Crystal; Symmetry; System; Theory; Remark; Result
Pd1 Ru5 V4; P4/mmm; -; r2SCAN meta-GGA; -; "plasma frequency 3.77 eV; rms Fermi velocity 3.13 ×10⁵ m/s; resistivity times mean free path 12.0 ×10⁻¹⁶ Ω m²; lowest plasma frequency 2.07 eV; highest plasma frequency 4.38 eV; resistivity times mean free path along best axis 8.87 ×10⁻¹⁶ Ω m²"
Ge4 Pd4 Sc2 Zr1; Immm; -; r2SCAN meta-GGA; -; "reflectance (450 nm) 48 %; reflectance (550 nm) 49 %; reflectance (633 nm) 50 %; reflectance (650 nm) 50 %"
CaPb₃–AlGaAs₂(110) interface; -; -; r2SCAN with HSE06 band edges; this method failed its lab check; electron barrier 1.12 eV
La1 Na1 O12 P4; P2₁/c; -; r2SCAN meta-GGA; -; "quadrupole coupling size (La) 48.7 MHz; highest NQR line (La) 9.65 MHz"
ferroelectric orthorhombic HfO₂; -; yttrium incorporated on the hafnium sublattice next to silicon incorporated on the hafnium sublattice (Y_Hf–Si_Hf); PBE0; "the host may rearrange around Si_Hf–Y_Hf(+2); the host may rearrange around Y_Hf(+1)"; binding energy (positive if they attract) (Si_Hf(+1) + Y_Hf(+1) → Si_Hf–Y_Hf(+2)) 0.48 eV
GdZnGa; P63/mmc; -; r2SCAN meta-GGA; -; volume 20.4 Å³ per atom
LaMgGa; P-62m; electrons; HSE06 + spin-orbit coupling; -; "Seebeck coefficient at 900 K (doping 1e+18 per cm³) -2 μV/K; Seebeck coefficient at 900 K (doping 1e+19 per cm³) -3 μV/K; Seebeck coefficient at 900 K (doping 1e+20 per cm³) -15 μV/K; Seebeck coefficient at 900 K (doping 1e+21 per cm³) -67 μV/K"
Ge1 S4 Sm1 Tl1; P2₁/m; -; r2SCAN+rVV10 shifted to the HSE06 gap; -; "refractive index at long wavelengths 2.46; electronic permittivity 6.07; refractive index at 589 nm 2.60; birefringence at long wavelengths 0.095; birefringence at 589 nm 0.103; Abbe number 14"
C₁₅H₂₀O₃; Cc; -; r2SCAN+rVV10; -; formation energy -0.19 eV per atom
N3 Y1 Zn3; P6₃/mmc; erbium incorporated on the yttrium sublattice (Er_Y), at the chemical potentials of the host's decomposition phases; r2SCAN with HSE06 band edges; -; formation energy with Fermi level at valence band top (charge 0) 0.04 eV
K1 O2 Rh1; R-3m; -; r2SCAN meta-GGA; -; distance to the next valence band 0.75 eV
Na2PtF6; P321; -; r2SCAN meta-GGA; -; "energy above hull 0.0 meV/atom; cohesive energy 3.76 eV/atom; density 4.62 g/cm³; formation energy with spin-orbit coupling -2.322 eV/atom"
Au1 Pd3 Te6; R3; -; r2SCAN+rVV10; -; "reflectance (450 nm) 63 %; reflectance (550 nm) 65 %; reflectance (633 nm) 61 %; reflectance (650 nm) 61 %"
painite (CaAl₉ZrO₁₅(BO₃)); -; -; r2SCAN meta-GGA; -; "electrons per atom (filled shells, Al 3p) 0.7; band centre from the valence band top (filled shells, Al 3p) -3.59 eV; electrons per atom (filled shells, Zr 4d) 1.8; band centre from the valence band top (filled shells, Zr 4d) -3.25 eV; electrons per atom (filled shells, B 2p) 1.0; band centre from the valence band top (filled shells, B 2p) -5.31 eV"
InAlN2; I-42d; Tb on In's site; r2SCAN with HSE06 band edges; 4f levels left out; "transition level above valence band (+1/0) 0.14 eV; transition level below conduction band (+1/0) 2.39 eV"
Ga5 Ti2 Zr1; I4/mmm; -; r2SCAN meta-GGA; -; "field gradient Vzz (Zr) 0.63 ×10²¹ V/m²; field gradient's asymmetry (Zr) 0.00; quadrupole coupling size (Zr) 2.67 MHz; highest NQR line (Zr) 0.801 MHz; field gradient Vzz (Ti) 2.96 ×10²¹ V/m²; field gradient's asymmetry (Ti) 0.00"